Computed values

Q: What does GFN1-xTB (tight binding) give for SnGe3Si6 [Imm2] (-3% biaxial strain in the (100) plane) (remark: without LO-TO splitting)?
A: The highest Γ-point phonon frequency is 467 cm⁻¹.

Task: estimate the r2SCAN+rVV10 result for Se79In16As5 glass (remark: a learned potential made the glass).
Answer: density ρ 4.819 g/cc, Young's modulus of elasticity 19.410 GPa, mean coordination number ⟨r⟩ 2.720, average nearest-neighbor bond length 2.553 Å and formation energy -0.163 eV/atom